Calculated properties

[r2SCAN] Ni2CaP2 (I4/mmm): imaginary dielectric function ε_2 (interband only) at 3 eV = 11, imaginary dielectric function ε_2 (interband only) at 5 eV = 6.1
[r2SCAN] Ni6CoTa (P4/mmm): Ta 5d partial density of states at the Fermi level per eV per Ta atom = 0.20, Co 3d partial density of states at the Fermi level per eV per Co atom = 1.49, Ni 3d partial density of states at the Fermi level per eV per Ni atom = 0.65